Mg2 N3 Sb1 (C2/c) | GGA-PBEsol | mean atomic volume: 12.7 A^3/atom
Cl4 Co1 Ra1 (I41/amd) | r²SCAN+U+rVV10 | mean atomic volume: 33.1 A^3/atom
Ga1 Mg1 Pd2 (P4/mmm) | GGA-PBEsol | mean atomic volume: 14.9 A^3/atom
Bi1 In1 Sr1 (P4/nmm) | r²SCAN+rVV10 | mean atomic volume: 36.0 A^3/atom
As4 Cd4 Cs1 K2 Rb1 (C2/m), -1.2% strain applied along the [001] axis | MACE-MPA-0 (machine-learned potential) | mean atomic volume: 32.9 A^3/atom
Li2 Na2 Se4 Ti1 (I-42m) | r²SCAN+rVV10 | mean atomic volume: 27.2 A^3/atom
Ca4 Pt1 (Pm-3m) | SCAN+rVV10 | mean atomic volume: 35.8 A^3/atom
Au1 Ca2 Cu3 Sn4 (P-4m2) | r²SCAN | mean atomic volume: 21.8 A^3/atom
Ca3 O5 Sr2 (R-3m) | r²SCAN | mean atomic volume: 15.0 A^3/atom
S3 Sc2 (R-3c), (11-20) plane strained biaxially by -0.8% | GGA-PBEsol | mean atomic volume: 20.4 A^3/atom
Ba2 S5 Zn3 (Cmmm) | r²SCAN | mean atomic volume: 25.3 A^3/atom
Cd3 Hg1 Se3 Te1 (R3m) | r²SCAN+rVV10 | mean atomic volume: 30.0 A^3/atom